Simulation summary

1. orthorhombic TaPd₂Cu intermetallic [Pmmn, orthorhombic]: r2SCAN meta-GGA interband part of Im ε(ω) at a photon energy of 0.5 eV 28, interband part of Im ε(ω) at a photon energy of 0.75 eV 21, interband part of Im ε(ω) at a photon energy of 1 eV 21, interband part of Im ε(ω) at a photon energy of 1.25 eV 21, interband part of Im ε(ω) at a photon energy of 1.5 eV 21, interband part of Im ε(ω) at a photon energy of 2 eV 26